DFT results

Calculations on Ba7Cl2F12 (P-6) (at 300 K) with r2SCAN yield a median free path of the heat carriers of 12 nm, a median speed of heat-carrying phonons of 2.0 km/s and a median heat-carrier lifetime of 5.6 ps.